DFT results

1. Hf3Fe2Rh (P4/mmm): r2SCAN+SOC spin magnetization 0.12 T
2. WCrIr6 (P4/mmm, #123): r2SCAN+SOC spin magnetization 0.22 T
3. ScHfCo4 (F-43m): r2SCAN+SOC spin magnetization 0.58 T
4. NaTl2V3F12 (R-3m, #166): r2SCAN+SOC spin magnetization 0.25 T
5. TiCo2Ga5 (I4/mmm): r2SCAN+SOC spin magnetization 0.06 T
6. Na2CrVSe4 (P2/m, #10): r2SCAN+SOC spin magnetization 0.35 T
7. Co2B (dicobalt boride) (Pnma, #62): r2SCAN+SOC spin magnetization 0.97 T; vs experiment: Co2B (Al2Cu type, I4/mcm): saturation moment per atom 0.507 μB (bulk magnetic measurements)
8. Cr2NiRh9 (P4/mmm, #123): r2SCAN+SOC spin magnetization 0.13 T
9. Co3Pt (Pmmn): r2SCAN+SOC spin magnetization 1.46 T; vs experiment: Co3Pt (hexagonal, P63/mmc): saturation magnetisation 1.382 T
10. Mn2Au6Ga (P42/mnm, #136): r2SCAN+SOC spin magnetization 0.68 T
11. V4Cr (R-3m, #166): r2SCAN+SOC spin magnetization 0.25 T
12. ZrCrFe (Amm2, #38): r2SCAN+SOC spin magnetization 0.23 T
13. VCrCoGa (F-43m, #216): r2SCAN+SOC spin magnetization 0.23 T
14. Fe5Ge (Cmmm, #65): r2SCAN+SOC spin magnetization 2.10 T
15. CaCu5-type ThFe5: r2SCAN+SOC spin magnetization 1.48 T
16. Sc3ZrFe8 (R3m, #160): r2SCAN+SOC spin magnetization 0.90 T